{"formula": "InGaN2", "sg": "Pmn21, orthorhombic", "xc": "CHGNet 0.3.0 (machine-learned potential)", "cell volume V [Å³]": 109.5, "number of formula units Z": 2}
{"formula": "PtAu2In6", "sg": "Immm, orthorhombic", "xc": "r2SCAN", "cell volume V [Å³]": 412.4, "number of atoms in the cell": 18}